First-principles data

BeGa2O4 (Pnma); HSE; formation enthalpy: -2.21 eV per atom